Within r2SCAN+rVV10, the Ta2Se/monolayer GaS contact is found to have a W_ad (unrelaxed) of 0.290 J/m^2, a vertical distance between the monolayer and the surface of 3.318 angstrom, a contact work function of 3.777 eV and a vacuum level shift on adding the 2D layer of 0.140 eV.